Simulation summary

With DFT-r2SCAN, we obtain for CaGeO3 wollastonite in P-1, no. 2 a per-axis u_rms of O at T = 0 K of 6.2 pm, a per-axis u_rms of O at T = 300 K of 10.7 pm, a per-axis u_rms of Ca at T = 0 K of 4.8 pm, a per-axis u_rms of Ca at T = 300 K of 8.7 pm, a per-axis u_rms of Ge at T = 0 K of 3.7 pm and a per-axis u_rms of Ge at T = 300 K of 7.7 pm. With DFT-r2SCAN, we obtain for ZrSe3 in P21/m, no. 11 a per-axis u_rms of Se at T = 0 K of 4.4 pm, a per-axis u_rms of Se at T = 300 K of 10.3 pm, a per-axis u_rms of Zr at T = 0 K of 3.7 pm and a per-axis u_rms of Zr at T = 300 K of 8.4 pm. With DFT-r2SCAN, we obtain for chalcopyrite MgGeP2 a per-axis u_rms of Mg at T = 0 K of 6.0 pm, a per-axis u_rms of Mg at T = 300 K of 10.7 pm, a per-axis u_rms of P at T = 0 K of 5.0 pm, a per-axis u_rms of P at T = 300 K of 9.1 pm, a per-axis u_rms of Ge at T = 0 K of 4.1 pm and a per-axis u_rms of Ge at T = 300 K of 8.6 pm. Calculations on ilmenite-type ZnSnO3 in R-3 with DFT-r2SCAN yield a per-axis u_rms of O at T = 0 K of 5.3 pm, a per-axis u_rms of O at T = 300 K of 7.6 pm, a per-axis u_rms of Zn at T = 0 K of 4.2 pm, a per-axis u_rms of Zn at T = 300 K of 8.0 pm, a per-axis u_rms of Sn at T = 0 K of 3.1 pm and a per-axis u_rms of Sn at T = 300 K of 6.2 pm. With DFT-r2SCAN, we obtain for Al3InP4 in P-43m, no. 215 a per-axis u_rms of Al at T = 0 K of 5.1 pm, a per-axis u_rms of Al at T = 300 K of 8.5 pm, a per-axis u_rms of P at T = 0 K of 4.8 pm, a per-axis u_rms of P at T = 300 K of 8.2 pm, a per-axis u_rms of In at T = 0 K of 3.9 pm and a per-axis u_rms of In at T = 300 K of 8.9 pm. With DFT-r2SCAN, we obtain for GeO in Pca21, no. 29 a per-axis u_rms of O at T = 0 K of 5.9 pm, a per-axis u_rms of O at T = 300 K of 10.8 pm, a per-axis u_rms of Ge at T = 0 K of 4.3 pm and a per-axis u_rms of Ge at T = 300 K of 10.2 pm.